## BiS2 (C2/m)
r²SCAN+rVV10 and r²SCAN results
band center of the strongest IR absorption: 83 cm⁻¹
band strength A of the most intense IR absorption: 791 km/mol
total integrated IR intensity: 1619 km/mol
frequency of the highest polar LO mode: 300 cm⁻¹

## Ca4LuO(BO3)3 (Cm)
DFT (r2SCAN) results
band center of the strongest IR absorption: 1261 cm⁻¹
band strength A of the most intense IR absorption: 3146 km/mol
total integrated IR intensity: 13219 km/mol
frequency of the highest polar LO mode: 1370 cm⁻¹

## CaFe2O(BO3)2 (R32)
r²SCAN+U and HSE06 results
band center of the strongest IR absorption: 1234 cm⁻¹
band strength A of the most intense IR absorption: 6155 km/mol
total integrated IR intensity: 10501 km/mol
frequency of the highest polar LO mode: 1372 cm⁻¹

## CaAl2C2 (P-3m1)
DFT (r2SCAN) results
band center of the strongest IR absorption: 596 cm⁻¹
band strength A of the most intense IR absorption: 4201 km/mol
total integrated IR intensity: 6784 km/mol
frequency of the highest polar LO mode: 757 cm⁻¹

## Ba2SnTe3 (C2/c)
r²SCAN+rVV10 and r²SCAN results
band center of the strongest IR absorption: 115 cm⁻¹
band strength A of the most intense IR absorption: 236 km/mol
total integrated IR intensity: 1192 km/mol
frequency of the highest polar LO mode: 146 cm⁻¹

## UTiNb2O10 (Fddd)
DFT (r2SCAN) results
band center of the strongest IR absorption: 750 cm⁻¹
band strength A of the most intense IR absorption: 3897 km/mol
total integrated IR intensity: 26233 km/mol
frequency of the highest polar LO mode: 1014 cm⁻¹

## YRuO4 (P2_1/c)
r²SCAN and HSE06 results
band center of the strongest IR absorption: 423 cm⁻¹
band strength A of the most intense IR absorption: 1521 km/mol
total integrated IR intensity: 10423 km/mol
frequency of the highest polar LO mode: 779 cm⁻¹

## Zn2Ni11O13 (Immm)
r²SCAN+U and HSE06 results
band center of the strongest IR absorption: 374 cm⁻¹
band strength A of the most intense IR absorption: 4720 km/mol
total integrated IR intensity: 14760 km/mol
frequency of the highest polar LO mode: 589 cm⁻¹

## Co2VO3(PO4) (Cm)
r²SCAN+U and HSE06 results
band center of the strongest IR absorption: 801 cm⁻¹
band strength A of the most intense IR absorption: 1755 km/mol
total integrated IR intensity: 11180 km/mol
frequency of the highest polar LO mode: 1155 cm⁻¹

## cubic antiperovskite Ca3PN
DFT (r2SCAN) results
band center of the strongest IR absorption: 388 cm⁻¹
band strength A of the most intense IR absorption: 3403 km/mol
total integrated IR intensity: 5757 km/mol
frequency of the highest polar LO mode: 498 cm⁻¹

## Cs3Er2I9 (P6_3/mmc)
r²SCAN+rVV10 and r²SCAN results
band center of the strongest IR absorption: 156 cm⁻¹
band strength A of the most intense IR absorption: 334 km/mol
total integrated IR intensity: 793 km/mol
frequency of the highest polar LO mode: 168 cm⁻¹

## trigonal GeSb2Te4
r²SCAN+rVV10 and r²SCAN results
band center of the strongest IR absorption: 14 cm⁻¹
band strength A of the most intense IR absorption: 8021 km/mol
total integrated IR intensity: 8884 km/mol
frequency of the highest polar LO mode: 171 cm⁻¹

## BiSbS3 (Pnma)
r²SCAN+rVV10 and r²SCAN results
band center of the strongest IR absorption: 117 cm⁻¹
band strength A of the most intense IR absorption: 1680 km/mol
total integrated IR intensity: 3834 km/mol
frequency of the highest polar LO mode: 314 cm⁻¹

## MgCrN2 (P6_3/mmc)
r²SCAN and HSE06 results
band center of the strongest IR absorption: 433 cm⁻¹
band strength A of the most intense IR absorption: 454 km/mol
total integrated IR intensity: 1417 km/mol
frequency of the highest polar LO mode: 791 cm⁻¹

## Ba3CaSb2O9 (P-3m1)
DFT (r2SCAN) results
band center of the strongest IR absorption: 250 cm⁻¹
band strength A of the most intense IR absorption: 2434 km/mol
total integrated IR intensity: 11571 km/mol
frequency of the highest polar LO mode: 762 cm⁻¹

## α-LiNH2 (I-4)
DFT (r2SCAN) results
band center of the strongest IR absorption: 402 cm⁻¹
band strength A of the most intense IR absorption: 408 km/mol
total integrated IR intensity: 960 km/mol
frequency of the highest polar LO mode: 3508 cm⁻¹

## perovskite LaZrO2N
DFT (r2SCAN) results
band center of the strongest IR absorption: 186 cm⁻¹
band strength A of the most intense IR absorption: 2035 km/mol
total integrated IR intensity: 9006 km/mol
frequency of the highest polar LO mode: 710 cm⁻¹

## SrCuF4 (I4/mcm)
PBEsol+U results
band center of the strongest IR absorption: 456 cm⁻¹
band strength A of the most intense IR absorption: 320 km/mol
total integrated IR intensity: 1229 km/mol
frequency of the highest polar LO mode: 543 cm⁻¹

## antifluorite Na2O
DFT (r2SCAN) results
band center of the strongest IR absorption: 298 cm⁻¹
band strength A of the most intense IR absorption: 794 km/mol
total integrated IR intensity: 794 km/mol
frequency of the highest polar LO mode: 449 cm⁻¹

## NaH2PO4·2H2O (P2_12_12_1)
DFT (r2SCAN) results
band center of the strongest IR absorption: 2643 cm⁻¹
band strength A of the most intense IR absorption: 3513 km/mol
total integrated IR intensity: 15635 km/mol
frequency of the highest polar LO mode: 3721 cm⁻¹

## NaTm(SO4)2 (P2_1/m)
DFT (r2SCAN) results
band center of the strongest IR absorption: 1092 cm⁻¹
band strength A of the most intense IR absorption: 1483 km/mol
total integrated IR intensity: 7124 km/mol
frequency of the highest polar LO mode: 1315 cm⁻¹

## AgSb2O6 (C2/m)
PBEsol+U results
band center of the strongest IR absorption: 502 cm⁻¹
band strength A of the most intense IR absorption: 2358 km/mol
total integrated IR intensity: 6595 km/mol
frequency of the highest polar LO mode: 638 cm⁻¹

## Sr5CaSe6 (C2/m)
r²SCAN+rVV10 and r²SCAN results
band center of the strongest IR absorption: 145 cm⁻¹
band strength A of the most intense IR absorption: 535 km/mol
total integrated IR intensity: 2542 km/mol
frequency of the highest polar LO mode: 220 cm⁻¹

## Sc4Ti3O12 (P-1)
DFT (r2SCAN) results
band center of the strongest IR absorption: 303 cm⁻¹
band strength A of the most intense IR absorption: 1878 km/mol
total integrated IR intensity: 27105 km/mol
frequency of the highest polar LO mode: 809 cm⁻¹